First-principles data

According to r²SCAN, Li<sub>3</sub>TaSSe<sub>3</sub> (R3m, No. 160) has a formation energy of -1.23 eV/atom.
According to GGA-PBEsol, AgHgSbSe<sub>2</sub> (P2<sub>1</sub>/m, No. 11) has a formation energy of -0.04 eV/atom.
At the HSE level, Li4Fe3AlO8 (P-4m2) shows a formation energy of -2.14 eV/atom.
At the SOGGA level, barium hexafluoroiridate(IV) (R-3m, No. 166) (remark: doubtful: it includes the strain energy of another functional's geometry) shows a formation energy of -2.40 eV/atom.